Simulation summary

compound & symmetry & system & functional & γ [mJ/(mol K²)] \\
\hline
Ta2NbC3 & P-3m1 & (10-10) surface, 10.9 Å film & PBEsol+DMFT & 6.618 \\